Calculated properties

At the HSE06 + SOC level, electrons in SbAsSe3 [P21/m] shows a thermopower at 600 K for a doping level of 1e+18 cm⁻³ of -413 μV K⁻¹, a thermopower at 600 K for a doping level of 1e+19 cm⁻³ of -311 μV K⁻¹, a thermopower at 600 K for a doping level of 1e+20 cm⁻³ of -181 μV K⁻¹ and a thermopower at 600 K for a doping level of 1e+21 cm⁻³ of -92 μV K⁻¹.